[a dielectric-dependent hybrid with spin–orbit coupling] β-Al0.5In0.5GaO3–β-Al0.75In0.25GaO3 heterointerface on β-Al0.75In0.25GaO3(001) (remark: this method failed a lab check: barrier for holes): valence band discontinuity ΔEv (positive if higher in the first layer) = 0.197 eV
[a dielectric-dependent hybrid with spin–orbit coupling] β-Al0.75In0.25GaO3–β-(Al0.125Ga0.875)2O3 heterointerface on β-Al0.75In0.25GaO3(−201) (remark: this method failed a lab check: barrier for holes): valence band discontinuity ΔEv (positive if higher in the first layer) = 0.087 eV
[a dielectric-dependent hybrid with spin–orbit coupling] SrTiO3–SrGeO3 heterointerface on LSAT(001): valence band discontinuity ΔEv (positive if higher in the first layer) = 0.110 eV, calculated band gap Eg of the first layer = 3.53 eV, calculated band gap Eg of the second layer = 2.34 eV
[HSE06 with spin–orbit coupling] Al0.25Ga0.75N/Al0.125Ga0.875N on GaN(10−10) (remark: this method failed a lab check: barrier for holes): valence band discontinuity ΔEv (positive if higher in the first layer) = -0.0586 eV
[a dielectric-dependent hybrid with spin–orbit coupling] K0.5Na0.5NbO3–SrGeO3 heterointerface on SrTiO3(001): valence band discontinuity ΔEv (positive if higher in the first layer) = -0.211 eV, calculated band gap Eg of the first layer = 3.110 eV, calculated band gap Eg of the second layer = 2.206 eV
[a dielectric-dependent hybrid with spin–orbit coupling] Ba0.5Sr0.5TiO3–PbSn0.25Ti0.75O3 heterointerface on PbSn0.25Ti0.75O3(001): valence band discontinuity ΔEv (positive if higher in the first layer) = -0.612 eV, calculated band gap Eg of the first layer = 3.261 eV, calculated band gap Eg of the second layer = 2.601 eV
[a dielectric-dependent hybrid with spin–orbit coupling] KTaO3–Ca0.5Pb0.5SnO3 heterointerface on SrTiO3(001): valence band discontinuity ΔEv (positive if higher in the first layer) = -1.07 eV, calculated band gap Eg of the first layer = 3.85 eV, calculated band gap Eg of the second layer = 3.51 eV
[a dielectric-dependent hybrid with spin–orbit coupling] β-AlGaO3–β-Al0.75In0.25GaO3 heterointerface on β-Al0.75In0.25GaO3(001) (remark: this method failed a lab check: barrier for holes): valence band discontinuity ΔEv (positive if higher in the first layer) = -0.063 eV
[a dielectric-dependent hybrid with spin–orbit coupling] β-Al1.25In0.5Ga0.25O3–β-(Al0.25Ga0.75)2O3 heterointerface on β-Ga2O3(010) (remark: this method failed a lab check: barrier for holes): valence band discontinuity ΔEv (positive if higher in the first layer) = -0.213 eV
[HSE06 with spin–orbit coupling] In0.25Ga0.75P0.375Sb0.625/InAs0.5P0.5 on InP(001): valence band discontinuity ΔEv (positive if higher in the first layer) = 0.573 eV, calculated band gap Eg of the second layer = 0.834 eV
[HSE06 with spin–orbit coupling] Mg0.25Zn0.75O/Mg0.0625Cd0.0625Zn0.875O on GaN(0001) (remark: this method failed a lab check: barrier for holes): valence band discontinuity ΔEv (positive if higher in the first layer) = -0.163 eV
[HSE06 with spin–orbit coupling] In0.25Ga0.75N/Al0.6875Ga0.3125N on GaN(10−10) (remark: this method failed a lab check: barrier for holes): valence band discontinuity ΔEv (positive if higher in the first layer) = 0.574 eV
[HSE06 with spin–orbit coupling] Si0.125Ge0.875/Al0.625Ga0.375As0.875P0.125 on Ge(110): valence band discontinuity ΔEv (positive if higher in the first layer) = 0.986 eV, calculated band gap Eg of the first layer = 0.767 eV, calculated band gap Eg of the second layer = 1.967 eV
[HSE06 with spin–orbit coupling] CdZnO (Cd content 12.5%)–MgZnO (Mg content 6.25%) heterointerface on Cd0.125Zn0.875O(0001) (remark: this method failed a lab check: barrier for holes): valence band discontinuity ΔEv (positive if higher in the first layer) = 0.115 eV
[a dielectric-dependent hybrid with spin–orbit coupling] Sr0.5Pb0.5ZrO3–BaZr0.5Sn0.5O3 heterointerface on Sr0.5Pb0.5ZrO3(001): valence band discontinuity ΔEv (positive if higher in the first layer) = 1.268 eV, calculated band gap Eg of the first layer = 4.310 eV, calculated band gap Eg of the second layer = 6.623 eV
[a dielectric-dependent hybrid with spin–orbit coupling] La0.5Bi0.5LuO3–KTa0.5Sb0.5O3 heterointerface on SrZr0.5Sn0.5O3(001): valence band discontinuity ΔEv (positive if higher in the first layer) = 1.05 eV, calculated band gap Eg of the first layer = 3.90 eV, calculated band gap Eg of the second layer = 4.33 eV
[HSE06 with spin–orbit coupling] Hg0.3125Mg0.6875S/In0.625Al0.375P on Hg0.3125Mg0.6875S(110): valence band discontinuity ΔEv (positive if higher in the first layer) = -1.033 eV, calculated band gap Eg of the first layer = 2.613 eV, calculated band gap Eg of the second layer = 2.256 eV
[HSE06 with spin–orbit coupling] AlP0.8125Sb0.1875/In0.5625Al0.4375P on Al0.625Ga0.375As(001): valence band discontinuity ΔEv (positive if higher in the first layer) = 0.288 eV, calculated band gap Eg of the first layer = 1.511 eV, calculated band gap Eg of the second layer = 2.200 eV
[HSE06 with spin–orbit coupling] SiGe (Ge content 90.625%)–Al0.6875Ga0.3125As0.9375Sb0.0625 heterointerface on Ge(110): valence band discontinuity ΔEv (positive if higher in the first layer) = 0.848 eV, calculated band gap Eg of the first layer = 0.749 eV, calculated band gap Eg of the second layer = 1.757 eV
[a dielectric-dependent hybrid with spin–orbit coupling] β-(In0.125Ga0.875)2O3–β-Al0.5In0.5GaO3 heterointerface on β-Al0.5In0.5GaO3(001) (remark: this method failed a lab check: barrier for holes): valence band discontinuity ΔEv (positive if higher in the first layer) = -0.171 eV
[HSE06 with spin–orbit coupling] Al0.75Ga0.25P0.6875Sb0.3125–AlPSb (Sb content 18.75%) heterointerface on GaAs(001): valence band discontinuity ΔEv (positive if higher in the first layer) = 0.349 eV, calculated band gap Eg of the first layer = 1.488 eV, calculated band gap Eg of the second layer = 1.522 eV
[a dielectric-dependent hybrid with spin–orbit coupling] β-Al0.25In0.25Ga1.5O3–β-Al0.5In0.25Ga1.25O3 heterointerface on β-Ga2O3(010) (remark: this method failed a lab check: barrier for holes): valence band discontinuity ΔEv (positive if higher in the first layer) = -0.079 eV
[a dielectric-dependent hybrid with spin–orbit coupling] β-AlGaO3–β-(Al0.125Ga0.875)2O3 heterointerface on β-Ga2O3(−201) (remark: this method failed a lab check: barrier for holes): valence band discontinuity ΔEv (positive if higher in the first layer) = -0.147 eV
[a dielectric-dependent hybrid with spin–orbit coupling] β-Al1.25In0.25Ga0.5O3–β-(In0.125Ga0.875)2O3 heterointerface on β-Ga2O3(001) (remark: this method failed a lab check: barrier for holes): valence band discontinuity ΔEv (positive if higher in the first layer) = -0.227 eV
[a dielectric-dependent hybrid with spin–orbit coupling] SrHfO3–Sr0.5Pb0.5Sn0.5Ti0.5O3 heterointerface on Sr0.5Pb0.5Sn0.5Ti0.5O3(001): valence band discontinuity ΔEv (positive if higher in the first layer) = -1.123 eV, calculated band gap Eg of the first layer = 6.313 eV, calculated band gap Eg of the second layer = 3.817 eV
[HSE06 with spin–orbit coupling] InP–In0.3125Al0.6875P0.5625Sb0.4375 heterointerface on InP(001): valence band discontinuity ΔEv (positive if higher in the first layer) = -0.448 eV, calculated band gap Eg of the first layer = 1.384 eV, calculated band gap Eg of the second layer = 1.467 eV
[a dielectric-dependent hybrid with spin–orbit coupling] SrHf0.5Ge0.5O3/LaAlO3 on LSAT(001): valence band discontinuity ΔEv (positive if higher in the first layer) = -0.453 eV, calculated band gap Eg of the first layer = 7.22 eV, calculated band gap Eg of the second layer = 5.45 eV
[a dielectric-dependent hybrid with spin–orbit coupling] SrHfO3/SrTiO3 on KTaO3(001): valence band discontinuity ΔEv (positive if higher in the first layer) = -0.741 eV, calculated band gap Eg of the first layer = 6.31 eV, calculated band gap Eg of the second layer = 3.37 eV
[HSE06 with spin–orbit coupling] AlGaN (Al content 18.75%)–In0.1875Al0.5Ga0.3125N heterointerface on GaN(0001) (remark: this method failed a lab check: barrier for holes): valence band discontinuity ΔEv (positive if higher in the first layer) = -0.017 eV
[HSE06 with spin–orbit coupling] AlGaN (Al content 18.75%)–AlGaN (Al content 6.25%) heterointerface on Al0.1875Ga0.8125N(10−10) (remark: this method failed a lab check: barrier for holes): valence band discontinuity ΔEv (positive if higher in the first layer) = -0.0842 eV
[a dielectric-dependent hybrid with spin–orbit coupling] β-(In0.125Ga0.875)2O3–β-(Al0.625Ga0.375)2O3 heterointerface on β-Al0.25Ga1.75O3(010) (remark: this method failed a lab check: barrier for holes): valence band discontinuity ΔEv (positive if higher in the first layer) = 0.0272 eV
[a dielectric-dependent hybrid with spin–orbit coupling] La0.5Y0.5Al0.25Sc0.75O3/K0.5Ag0.5NbO3 on K0.5Ag0.5NbO3(001): valence band discontinuity ΔEv (positive if higher in the first layer) = -0.439 eV, calculated band gap Eg of the first layer = 6.408 eV, calculated band gap Eg of the second layer = 2.731 eV